Computed values

Calculations on hexagonal Zr3C2S (space group P6_3/mmc) with DFT (r2SCAN) yield a mean atoms-in-molecules (AIM) basin volume for Zr of 12.3 Å3, a mean atoms-in-molecules (AIM) basin volume for C of 15.0 Å3 and a mean atoms-in-molecules (AIM) basin volume for S of 21.5 Å3.